First-principles data

Q: What does r2SCAN+U+rVV10 give for Tl4MnCl6 (P4/mnc)?
A: The first-neighbor distance r(Mn–Cl) is 2.49 angstrom and the first-neighbor distance r(Tl–Cl) is 3.09 angstrom.

Task: estimate the r2SCAN result for HfVP (Pnma).
Answer: first-neighbor distance r(V–P) 2.42 angstrom and first-neighbor distance r(Hf–P) 2.64 angstrom

Q: What does r2SCAN give for BaTi2F10 (C2/c)?
A: The first-neighbor distance r(Ti–F) is 1.81 angstrom and the first-neighbor distance r(Ba–F) is 2.74 angstrom.

Task: estimate the r2SCAN result for LaMn10Si2 (C2).
Answer: first-neighbor distance r(Mn–Mn) 2.48 angstrom, first-neighbor distance r(Mn–Si) 2.49 angstrom and first-neighbor distance r(La–Mn) 3.05 angstrom

Task: estimate the r2SCAN+rVV10 result for La6YTe8 (Fm-3m).
Answer: first-neighbor distance r(Y–Te) 3.15 angstrom and first-neighbor distance r(La–Te) 3.21 angstrom

Q: What does r2SCAN give for TaRhCu (Imm2)?
A: The first-neighbor distance r(Rh–Cu) is 2.67 angstrom and the first-neighbor distance r(Ta–Rh) is 2.69 angstrom.

Task: estimate the r2SCAN result for La8Co2N (C2/m).
Answer: first-neighbor distance r(La–N) 2.55 angstrom and first-neighbor distance r(La–Co) 2.61 angstrom

Task: estimate the r2SCAN result for Y3TiGa12 (P4/mmm).
Answer: first-neighbor distance r(Ga–Ga) 2.81 angstrom, first-neighbor distance r(Ti–Ga) 2.81 angstrom and first-neighbor distance r(Y–Ga) 2.95 angstrom

Q: What does r2SCAN give for LaIr2GeAs (P4/nmm)?
A: The first-neighbor distance r(Ir–As) is 2.46 angstrom, the first-neighbor distance r(Ir–Ge) is 2.50 angstrom and the first-neighbor distance r(La–As) is 3.23 angstrom.

Task: estimate the r2SCAN result for CuTcO4 (Cmcm).
Answer: first-neighbor distance r(Tc–O) 1.73 angstrom and first-neighbor distance r(Cu–O) 1.94 angstrom

Task: estimate the r2SCAN result for La3Co3Zn (Cmcm).
Answer: first-neighbor distance r(Co–Co) 2.33 angstrom, first-neighbor distance r(Co–Zn) 2.53 angstrom and first-neighbor distance r(La–Co) 2.91 angstrom

Task: estimate the r2SCAN+rVV10 result for Ba2YAlSe5 (P-1).
Answer: first-neighbor distance r(Al–Se) 2.34 angstrom, first-neighbor distance r(Y–Se) 2.80 angstrom and first-neighbor distance r(Ba–Se) 3.22 angstrom

Q: What does r2SCAN+U+rVV10 give for KSrCoCl5 (C2/c)?
A: The first-neighbor distance r(Co–Cl) is 2.28 angstrom, the first-neighbor distance r(Sr–Cl) is 2.77 angstrom and the first-neighbor distance r(K–Cl) is 3.00 angstrom.

Task: estimate the r2SCAN result for Na2S2O5 (P21/c).
Answer: first-neighbor distance r(S–O) 1.47 angstrom and first-neighbor distance r(Na–O) 2.29 angstrom

Q: What does r2SCAN give for VAl28 (I-43m)?
A: The first-neighbor distance r(Al–Al) is 2.58 angstrom and the first-neighbor distance r(V–Al) is 2.87 angstrom.

Task: estimate the r2SCAN+U result for Tl2CoF4 (C2/m).
Answer: first-neighbor distance r(Co–F) 2.02 angstrom and first-neighbor distance r(Tl–F) 2.71 angstrom

Q: What does r2SCAN+rVV10 give for PtTe2I (C2/m)?
A: The first-neighbor distance r(Pt–Te) is 2.69 angstrom and the first-neighbor distance r(Te–I) is 3.47 angstrom.

Task: estimate the r2SCAN result for CsMgPdF5 (Imma).
Answer: first-neighbor distance r(Pd–F) 1.97 angstrom, first-neighbor distance r(Mg–F) 1.99 angstrom and first-neighbor distance r(Cs–F) 2.96 angstrom

Q: What does r2SCAN give for SrLaN4 (C2)?
A: The first-neighbor distance r(N–N) is 1.26 angstrom, the first-neighbor distance r(La–N) is 2.40 angstrom and the first-neighbor distance r(Sr–N) is 2.46 angstrom.

Q: What does r2SCAN give for Au5Zn7 (C2/m)?
A: The first-neighbor distance r(Au–Zn) is 2.56 angstrom.

Q: What does r2SCAN give for Cu13MnSn3S16 (P-43n)?
A: The first-neighbor distance r(Cu–S) is 2.27 angstrom, the first-neighbor distance r(Mn–S) is 2.29 angstrom and the first-neighbor distance r(Sn–S) is 2.43 angstrom.

Task: estimate the r2SCAN result for LaNi4Si (Cmmm).
Answer: first-neighbor distance r(Ni–Si) 2.37 angstrom and first-neighbor distance r(La–Ni) 2.81 angstrom

Task: estimate the r2SCAN result for Zr2ZnIn5 (Pbam).
Answer: first-neighbor distance r(Zn–In) 3.04 angstrom and first-neighbor distance r(Zr–In) 3.04 angstrom

Q: What does r2SCAN give for HfZrBiP (P-6m2)?
A: The first-neighbor distance r(Hf–P) is 2.57 angstrom, the first-neighbor distance r(Zr–P) is 2.61 angstrom, the first-neighbor distance r(Hf–Bi) is 3.01 angstrom and the first-neighbor distance r(Zr–Bi) is 3.03 angstrom.

Q: What does r2SCAN give for Sr2GeO4 (Pna21)?
A: The first-neighbor distance r(Ge–O) is 1.74 angstrom and the first-neighbor distance r(Sr–O) is 2.42 angstrom.

Task: estimate the r2SCAN result for Mg5Se4S (Immm).
Answer: first-neighbor distance r(Mg–S) 2.64 angstrom and first-neighbor distance r(Mg–Se) 2.70 angstrom

Task: estimate the r2SCAN result for Rh5CuAl6 (Immm).
Answer: first-neighbor distance r(Cu–Al) 2.56 angstrom and first-neighbor distance r(Rh–Al) 2.57 angstrom

Q: What does r2SCAN give for Sr2MgMoO6 (P21/c)?
A: The first-neighbor distance r(Mo–O) is 1.91 angstrom, the first-neighbor distance r(Mg–O) is 2.06 angstrom and the first-neighbor distance r(Sr–O) is 2.55 angstrom.

Q: What does r2SCAN give for SrMg9Cu3 (C2/m)?
A: The first-neighbor distance r(Cu–Cu) is 2.74 angstrom, the first-neighbor distance r(Mg–Cu) is 2.74 angstrom and the first-neighbor distance r(Sr–Mg) is 3.46 angstrom.

Q: What does r2SCAN give for Re6RhPt (P-6m2)?
A: The first-neighbor distance r(Re–Re) is 2.65 angstrom, the first-neighbor distance r(Re–Rh) is 2.75 angstrom and the first-neighbor distance r(Re–Pt) is 2.76 angstrom.

Task: estimate the r2SCAN result for SrCu2S2 (I41/amd).
Answer: first-neighbor distance r(Cu–S) 2.14 angstrom and first-neighbor distance r(Sr–S) 2.98 angstrom

Task: estimate the r2SCAN result for Np2BrF6 (C2/m).
Answer: first-neighbor distance r(Np–F) 2.25 angstrom and first-neighbor distance r(Np–Br) 2.85 angstrom